Calculated properties

| compound | symmetry | case | theory | remark | result |
|---|---|---|---|---|---|
| amorphous Si90B10 oxynitride with 20% N | - | - | r2SCAN+rVV10 | a learned potential made the glass | electronic dielectric constant 2.34; static dielectric constant 4.17 |
| FePd3Sb8 | R-3 | - | r²SCAN | - | states at the Fermi level per eV per atom of its element (Fe 3d) 0.50; states at the Fermi level per eV per atom of its element (Pd 4d) 0.090; states at the Fermi level per eV per atom of its element (Sb 5s) 0.027; states at the Fermi level per eV per atom of its element (Sb 5p) 0.27 |
| LaGaOS2 | Pbcm | Mg on La's site, in the growth that favours it most | r2SCAN with HSE06 band edges | - | formation energy with Fermi level in mid gap 1.08 eV |
| RuAl2 | I4/mmm | -2.25% uniaxial strain along [110] | GAM | - | volume 13.5 Å³/atom |
| CdZnGa2 | P4_2/mnm | - | r²SCAN | - | width of the hyperbolic range of photon energy 0.00 eV; chroma C* 2; lightness L* 90; redness a* 0.00; yellowness b* -2; least plasma energy over polarisations 4.65 eV |
| C12H14N4O6Zn | P-1 | - | r2SCAN+rVV10 shifted to the HSE06 gap | - | onset of direct absorption at 1 per μm 4.42 eV; computed onset above band gap 0.44 eV; onset of direct absorption at 10 per μm 5.05 eV; direct absorption at 589 nm 0.00 per μm; efficiency of an ideal solar cell 0.5 μm thick by direct absorption 0.0 % |
| Cd2SnHg3Te6 | Cm | at 6 GPa | SG4 | - | density of states within about 0.4 eV of the Fermi level 0.338 states/eV per atom |
| Sr2Ca5Ag2 | Cmce | - | r²SCAN | - | computed band gap 0.00 eV |